Simulation summary

BiLiO$_2$ (Ibam), free holes by HSE06+SOC -> Seebeck coefficient at 600 K (doping 1e+18 per cm³) 667 μV/K, Seebeck coefficient at 600 K (doping 1e+19 per cm³) 468 μV/K, Seebeck coefficient at 600 K (doping 1e+20 per cm³) 270 μV/K, Seebeck coefficient at 600 K (doping 1e+21 per cm³) 84 μV/K
Sr(ClO4)2·4H2O (P-1), electrons by HSE06+SOC -> Seebeck coefficient at 600 K (doping 1e+18 per cm³) -506 μV/K, Seebeck coefficient at 600 K (doping 1e+19 per cm³) -310 μV/K, Seebeck coefficient at 600 K (doping 1e+20 per cm³) -134 μV/K